DFT results

[r2SCAN+rVV10] Sr₂I₃Br (No. 4): density ρ = 4.50 g/cm³, decomposition energy ΔE_d (compound minus competing phases) = 33 meV/atom, cohesion energy = 3.67 eV atom⁻¹